the BeTe(110) [F$\bar{4}$3m]/Si(110) [Fd$\bar{3}$m] heterojunction was studied in r²SCAN+rVV10 with HSE06 band edges, where its valence offset (film less substrate) equals -0.33 eV and its conduction offset (film less substrate) equals 0.94 eV.
Within r²SCAN+rVV10 with HSE06 band edges, the MgSc$_{2}$S$_{4}$(110) [Fd$\bar{3}$m]/CuCl(110) [F$\bar{4}$3m] heterojunction is found to have a valence offset (film less substrate) of -1.37 eV and a conduction offset (film less substrate) of -1.13 eV.
Within r²SCAN+rVV10 with HSE06 band edges, the CaMoO$_{4}$(001) [I4$_{1}$/a]/YNbO$_{4}$(010) [C2/c] heterojunction is found to have a valence offset (film less substrate) of -0.313 eV and a conduction offset (film less substrate) of -0.677 eV.
the Mg$_{4}$Ta$_{2}$O$_{9}$(0001) [P$\bar{3}$c1]/TeO$_{3}$(10$\bar{1}$1) [R$\bar{3}$c] heterojunction was studied in r²SCAN+rVV10 with HSE06 band edges, where its valence offset (film less substrate) equals 0.963 eV and its conduction offset (film less substrate) equals 3.70 eV.
Within r²SCAN+rVV10 with HSE06 band edges, the NaMgAs(001) [P4/nmm]/ZrO$_{2}$(001) [P4$_{2}$/nmc] heterojunction is found to have a valence offset (film less substrate) of 4.31 eV and a conduction offset (film less substrate) of 0.376 eV.
Within r²SCAN+rVV10 with HSE06 band edges, P42/nmc ZrO2(101) on R-3m NaRhO2(0001) is found to have a valence offset (film less substrate) of -4.26 eV and a conduction offset (film less substrate) of -1.81 eV.
Within r²SCAN+rVV10 with HSE06 band edges, the GaN(10$\bar{1}$0) [P6$_{3}$mc]/TaBO$_{4}$(110) [I4$_{1}$/amd] heterojunction is found to have a valence offset (film less substrate) of 2.88 eV and a conduction offset (film less substrate) of 0.79 eV.
the CuBr(110) [F$\bar{4}$3m]/Si(110) [Fd$\bar{3}$m] heterojunction, coincidence cell 3 was studied in r²SCAN+rVV10 with HSE06 band edges (remark: this method missed its lab check), where its valence offset (film less substrate) equals -0.69 eV and its conduction offset (film less substrate) equals 0.38 eV.
Fm-3m NaF(100) on I4/mmm Sr2TiO4(001) was studied in r²SCAN+rVV10 with HSE06 band edges, where its valence offset (film less substrate) equals -3.64 eV and its conduction offset (film less substrate) equals 1.66 eV.
the C(100) [Fd$\bar{3}$m]/RuGa$_{2}$(010) [Fddd] heterojunction was studied in r²SCAN+rVV10 with HSE06 band edges, where its valence offset (film less substrate) equals -0.75 eV and its conduction offset (film less substrate) equals 3.97 eV.
the NaH(100) [Fm$\bar{3}$m]/CsICl$_{2}$(01$\bar{1}$2) [R$\bar{3}$m] heterojunction was studied in r²SCAN+rVV10 with HSE06 band edges, where its valence offset (film less substrate) equals 1.52 eV and its conduction offset (film less substrate) equals 3.21 eV.
Within r²SCAN+rVV10 with dielectric-dependent hybrid r²SCAN band edges, the AlGaAs$_{2}$(112) [P$\bar{4}$m2] [zincblende (110)]/ZnGeAs$_{2}$(110) [I$\bar{4}$2d] heterojunction, coincidence cell 2 (remark: not checked against measurements) is found to have a valence offset (film less substrate) of -0.42 eV and a conduction offset (film less substrate) of 0.46 eV.
Within r²SCAN+rVV10 with HSE06 band edges, the C(110) [Fd$\bar{3}$m]/InAs(110) [F$\bar{4}$3m] heterojunction is found to have a valence offset (film less substrate) of 0.27 eV and a conduction offset (film less substrate) of 5.28 eV.
the MnTiO$_{3}$(0001) [R$\bar{3}$]/Rb$_{2}$Te(111) [Fm$\bar{3}$m] heterojunction was studied in r²SCAN+rVV10 with HSE06 band edges, where its valence offset (film less substrate) equals -0.86 eV and its conduction offset (film less substrate) equals -0.03 eV.
the GaPO$_{4}$(10$\bar{1}$0) [P3$_{1}$21]/Ta$_{2}$O$_{5}$(100) [C2/c] heterojunction was studied in r²SCAN+rVV10 with HSE06 band edges, where its valence offset (film less substrate) equals -1.52 eV and its conduction offset (film less substrate) equals 0.509 eV.
Within r²SCAN+rVV10 with HSE06 band edges, the GaSb(110) [F$\bar{4}$3m]/GeS(100) [Pnma] heterojunction is found to have a valence offset (film less substrate) of 0.46 eV and a conduction offset (film less substrate) of -0.61 eV.